Simulation summary

## rock-salt SrS in Fm-3m
PET-OMAD-S (machine-learned potential) results
volume of the conventional unit cell: 212.7 Å³
number of formula units Z: 4
volume per atom: 26.59 Å³

## N6Sc5Y in P-3m1, No. 164
DFT (LDA) results
unit cell volume (Z = 1): 136.2 Å³
volume per atom: 11.35 Å³

## zinc-blende Si0.5Ge0.5 in F-43m, No. 216
DFT-PBE results
cell volume: 176.7 Å³
number of atoms in the cell: 8

## CdI2 in P-3m1
HSE06+D3 results
volume of the conventional unit cell: 893.7 Å³
number of formula units Z: 8

## NbSi2Ti3 in Cmme, No. 67
DFT-r2SCAN results
unit cell volume (Z = 4): 375.4 Å³

## Co2Mo in P6_3/mmc, No. 194
EAM (force field) results
conventional cell volume: 156.2 Å³
number of formula units Z: 4

## NbO4Tl in P2/c, No. 13
DFT-r2SCAN results
unit cell volume: 154.0 Å³
number of formula units Z: 2

## Cs2Hg3I8 in Cm, No. 8
vdW-DF2 results
unit cell volume: 1318 Å³
number of formula units Z: 2

## CuGaSe2 in P-4m2
DFT-r2SCAN results
unit cell volume: 87.16 Å³
number of atoms in the cell: 4

## Sr5Ge3O8 in I4mm
DFT-r2SCAN results
cell volume (32 atoms): 480.8 Å³

## Si2CGe in R3m
DFT-PBEsol results
unit cell volume (hexagonal axes, 12 atoms): 189.1 Å³

## MoS3SeTa in Cm, No. 8
rev-vdW-DF2 results
cell volume V (Z = 2): 228.1 Å³

## Co4Ge3Mg3 in P4/nmm, No. 129
DFT-r2SCAN results
unit cell volume: 592.0 Å³
number of formula units Z: 4

## ordered Ga0.25Al0.75N in Pmm2, No. 25
PET-MAD-S 1.6 (machine-learned potential) results
cell volume V (8 atoms): 85.41 Å³

## Be3MgS3Se in P3m1, No. 156
SevenNet-0+D3(BJ) (machine-learned potential) results
volume of the unit cell: 131.7 Å³
number of atoms in the cell: 8
volume per atom: 16.46 Å³

## Ba2MgAs2 in Ibam
DFT-PBEsol results
conventional cell volume: 626.6 Å³
number of formula units Z: 4

## Co2GePdSi2 in P4/mmm, No. 123
DFT-r2SCAN results
cell volume V: 73.33 Å³
number of formula units Z: 1

## LiS8Sn4 in R-3m, No. 166
r²SCAN+rVV10 results
cell volume (hexagonal axes): 873.6 Å³
number of atoms in the cell: 39
volume per atom: 22.40 Å³

## MgNiTi4O8 in F-43m
MACE-MPA-0 (machine-learned potential) results
unit-cell volume (56 atoms): 625.6 Å³
volume per atom: 11.17 Å³

## O12Ta5 in C2, No. 5
CHGNet 0.3.0 (machine-learned potential) results
remark: doubtful: it relaxed to a cell whose proportions differ from the given one's by over 8%
unit cell volume: 557.3 Å³
number of formula units Z: 2

## CuMn3Pt12 in P4/mmm, No. 123
DFT-r2SCAN results
unit cell volume: 236.7 Å³
number of atoms in the cell: 16

## TiRuSi in P-62m
DFT-PBEsol results
unit cell volume: 126.1 Å³
number of formula units Z: 3

## HfS4Sn in R3m, No. 160
r²SCAN+rVV10 results
conventional cell volume (hexagonal axes, Z = 3): 403.5 Å³

## GeLuTe3 in P-31m, No. 162
SevenNet-0+D3(BJ) (machine-learned potential) results
volume of the conventional unit cell: 311.3 Å³
number of atoms in the cell: 10
volume per atom: 31.13 Å³